DFT results

crystal	symmetry	case	functional	remark	result
Fe3As2O8	P-1	-	r²SCAN	-	largest local magnetic moment (spin contribution) 3.481 Bohr magnetons
Al2SnTe	I-42d	-	HSE	-	calculated E_g (direct) 1.72 eV; calculated band-gap energy (incl. SOC) 1.46 eV
TaO2(110)/hexagonal CdS(10-10) interface	-	-	r²SCAN+rVV10	this method failed a lab check: work of separation	work of interfacial separation 1.09 J/m²
CsTl2Br2Cl	I4/mmm	-	r²SCAN shifted to the HSE06 gap + spin-orbit coupling	-	n_∞ 2.00; optical dielectric constant 4.01; n(589 nm) 2.10; static electronic birefringence 0.047; Δn at 589 nm 0.076; Abbe number (ν_d) 12
Y2Co2Zn	P4/mbm	Ag_{Zn}, sublattice concentration 1/6	GGA-PBEsol	-	DOS within ~0.4 eV of E_F 0.939 states/eV per atom
Sr2PtScO6	C2/m	-	r²SCAN	-	ρ_calc 6.65 g/cm3
C12H2AgCl2N4	P2/c	-	r²SCAN+rVV10	-	distance between the nearest carbon and hydrogen atoms 1.08 Å; distance between the nearest carbon and nitrogen atoms 1.16 Å; shortest C–C distance 1.37 Å; distance between the nearest carbon and chlorine atoms 1.72 Å; distance between the nearest silver and nitrogen atoms 2.25 Å
O1-nickel(IV) oxide	P-3m1	absolute temperature 300 K	r²SCAN+U+rVV10	-	a-axis lattice thermal conductivity of a single 100 nm grain 140 W/mK; κ_L ∥ b (within one 100 nm grain) 140 W/mK; phonon thermal conductivity in the c direction inside one 100 nm grain 2.3 W/mK